## Fe6SnV (P4/mmm, no. 123)
r²SCAN with spin–orbit coupling results
magnetic anisotropy energy: 0.056 meV per magnetic atom
magnetic hardness parameter: 0.59
bound on the energy product: 433 kJ/m³
spin magnetisation: 1.47 T